Within r²SCAN+rVV10 with HSE06 band edges, a Bi2Te3(0001)/WS2(0001) heterostructure is found to have an Ec(film) - Ec(substrate) of -1.10 eV.
Fd-3m Ge(110) on F-43m BeTe(110) was studied in r²SCAN+rVV10 with HSE06 band edges (remark: this method missed its lab check), where its Ec(film) - Ec(substrate) equals -0.60 eV.
I-42d CuAlSe2(110) on F-43m ZnS(110) was studied in HSE (remark: this method missed its lab check), where its Ec(film) - Ec(substrate) equals 0.06 eV.
Within r²SCAN+rVV10 with HSE06 band edges, a Na2O(111)/rhombohedral GeTe(11-20) heterostructure is found to have an Ec(film) - Ec(substrate) of 2.46 eV.